DFT results

* Al1 As2 Ga4 In1 Sb4 (C2): PET-OMAD-S (machine-learned potential) cell volume 660.1 Å³, number of atoms in the cell 24
* Be1 Cd3 Se1 Te3 (Amm2): PET-MAD-S 1.6 (machine-learned potential) cell volume (Z = 2) 482.1 Å³
* As1 B3 N2 (I-4m2): r2SCAN cell volume (Z = 2) 98.35 Å³
* Al4 Fe1 Li1 O8 (F-43m): r2SCAN+U cell volume 515.8 Å³, number of atoms in the cell 56